{"compound": "Si2P4O3F2", "space_group": "P21", "system": "gap: G0W0, wavelength: 589, thickness: 500", "method": "an independent-particle absorption spectrum (r2SCAN+rVV10, shifted to G0W0's gap)", "calculated height of the onset of absorption above the band gap [eV]": 0.00, "refractive index at 589 nm": 2.80, "birefringence at 589 nm": 1.841}